Computed values

When Lu2CuO4 (I4/mmm) is calculated with r²SCAN, the conduction-band effective mass parallel to the ab plane is 0.60 m₀.
When the neutral Mo vacancy in La2MoO6 (I4_1/acd) (Mo-rich) is calculated with r²SCAN, the defect formation enthalpy ΔHf is 10.99 eV.
When a-AlSiLiZnOx (Al:Si:Li:Zn = 51:21:16:12) is calculated with r²SCAN (remark: a learned potential made the glass), the static dielectric constant ε0 is 7.378.
We ran r2SCAN with HSE06 band edges on the Ba vacancy in tetragonal barium dioxide (in equilibrium with the host's decomposition products) (remark: further charges may be stable) and found that its defect formation energy ΔHD,q (q = -2, EF = EV) is 4.80 eV.